Simulation summary

Q: What does DFT (r2SCAN) give for magnesium orthotellurate (Mg3TeO6) (R3) (remark: signs depend on the cell's orientation)?
A: The second-order non-linear optical coefficient d33 is -1.52 pm/V, the second-order non-linear optical coefficient d11 is -1.12 pm/V, the second-order non-linear optical coefficient d22 is 0.99 pm/V and the second-order non-linear optical coefficient d31 is -0.04 pm/V.

Task: estimate the DFT (r2SCAN) result for Bi2SrBa2 (Cmc21) (remark: signs depend on the cell's orientation).
Answer: second-order non-linear optical coefficient d32 -41.1 pm/V, second-order non-linear optical coefficient d33 18.4 pm/V and second-order non-linear optical coefficient d31 9.47 pm/V

Task: estimate the DFT (r2SCAN) result for Al2BaSiS6 (P1) (remark: signs depend on the cell's orientation).
Answer: second-order non-linear optical coefficient d11 6.81 pm/V, second-order non-linear optical coefficient d23 -5.41 pm/V, second-order non-linear optical coefficient d22 4.47 pm/V, second-order non-linear optical coefficient d12 -4.19 pm/V, second-order non-linear optical coefficient d33 4.16 pm/V and second-order non-linear optical coefficient d16 3.80 pm/V

Task: estimate the DFT (r2SCAN) result for HfOS (P213) (remark: signs depend on the cell's orientation).
Answer: second-order non-linear optical coefficient d14 16.5 pm/V